Calculated properties

Within phonons alone in r2SCAN, at 300 K, In6GaSnO12 [R-3] is found to have a mean free path of electrons at 300 K in r2SCAN of 39.6 nm.

ScMgAu2 [P4/mmm] was studied in phonons alone in r2SCAN, at 300 K, where its mean free path of electrons at 300 K in r2SCAN equals 7.5 nm.